{"compound": "Mn₁₅O₂₀Br₆", "space_group": "Fm3̄m, no. 225", "method": "r2SCAN+U", "molar heat capacity at constant volume at 50 K [J/(mol K)]": 139, "molar heat capacity at constant volume at 100 K [J/(mol K)]": 357, "molar heat capacity at constant volume at 200 K [J/(mol K)]": 644, "molar heat capacity at constant volume at 298 K [J/(mol K)]": 795, "molar heat capacity at constant volume at 600 K [J/(mol K)]": 955, "molar heat capacity at constant volume at 1000 K [J/(mol K)]": 996}
{"compound": "magnesium dititanate (MgTi₂O₅)", "space_group": "C2/c, no. 15", "method": "r²SCAN", "molar heat capacity at constant volume at 50 K [J/(mol K)]": 9.6, "molar heat capacity at constant volume at 100 K [J/(mol K)]": 44.0, "molar heat capacity at constant volume at 200 K [J/(mol K)]": 109.6, "molar heat capacity at constant volume at 298 K [J/(mol K)]": 145.6, "molar heat capacity at constant volume at 600 K [J/(mol K)]": 183.2, "molar heat capacity at constant volume at 1000 K [J/(mol K)]": 192.8, "experimental value": "MgTi2O5 (Cmcm): heat capacity = 146.65 J/(mol K) (298 K)"}
{"compound": "CaPdIrO6", "space_group": "P-31c", "method": "r²SCAN", "molar heat capacity at constant volume at 50 K [J/(mol K)]": 23.4, "molar heat capacity at constant volume at 100 K [J/(mol K)]": 63.9, "molar heat capacity at constant volume at 200 K [J/(mol K)]": 128.7, "molar heat capacity at constant volume at 298 K [J/(mol K)]": 166.5, "molar heat capacity at constant volume at 600 K [J/(mol K)]": 207.0, "molar heat capacity at constant volume at 1000 K [J/(mol K)]": 217.8}
{"compound": "Ca₃Se₂S", "space_group": "Immm, no. 71", "method": "r2SCAN+rVV10", "molar heat capacity at constant volume at 50 K [J/(mol K)]": 36.0, "molar heat capacity at constant volume at 100 K [J/(mol K)]": 93.0, "molar heat capacity at constant volume at 200 K [J/(mol K)]": 130.8, "molar heat capacity at constant volume at 298 K [J/(mol K)]": 141.0, "molar heat capacity at constant volume at 600 K [J/(mol K)]": 147.6, "molar heat capacity at constant volume at 1000 K [J/(mol K)]": 148.8}
{"compound": "Np(PO₄)F", "space_group": "P2₁/c, no. 14", "method": "r²SCAN", "molar heat capacity at constant volume at 50 K [J/(mol K)]": 24.5, "molar heat capacity at constant volume at 100 K [J/(mol K)]": 58.8, "molar heat capacity at constant volume at 200 K [J/(mol K)]": 100.8, "molar heat capacity at constant volume at 298 K [J/(mol K)]": 123.9, "molar heat capacity at constant volume at 600 K [J/(mol K)]": 154.7, "molar heat capacity at constant volume at 1000 K [J/(mol K)]": 166.6}
{"compound": "rhombohedral perovskite cesium trichlorogermanate (CsGeCl3)", "method": "r2SCAN+rVV10", "molar heat capacity at constant volume at 50 K [J/(mol K)]": 67.5, "molar heat capacity at constant volume at 100 K [J/(mol K)]": 97.5, "molar heat capacity at constant volume at 200 K [J/(mol K)]": 115.5, "molar heat capacity at constant volume at 298 K [J/(mol K)]": 120.5, "molar heat capacity at constant volume at 600 K [J/(mol K)]": 123.5, "molar heat capacity at constant volume at 1000 K [J/(mol K)]": 124.5}
{"compound": "BaSi₆ON₈", "space_group": "Imm2, no. 44", "method": "r²SCAN", "molar heat capacity at constant volume at 50 K [J/(mol K)]": 27, "molar heat capacity at constant volume at 100 K [J/(mol K)]": 70, "molar heat capacity at constant volume at 200 K [J/(mol K)]": 160, "molar heat capacity at constant volume at 298 K [J/(mol K)]": 229, "molar heat capacity at constant volume at 600 K [J/(mol K)]": 333, "molar heat capacity at constant volume at 1000 K [J/(mol K)]": 371}
{"compound": "Al₂Se₂S", "space_group": "Imm2, no. 44", "method": "r2SCAN+rVV10", "molar heat capacity at constant volume at 50 K [J/(mol K)]": 30.0, "molar heat capacity at constant volume at 100 K [J/(mol K)]": 62.0, "molar heat capacity at constant volume at 200 K [J/(mol K)]": 95.5, "molar heat capacity at constant volume at 298 K [J/(mol K)]": 109.0, "molar heat capacity at constant volume at 600 K [J/(mol K)]": 120.5, "molar heat capacity at constant volume at 1000 K [J/(mol K)]": 123.0}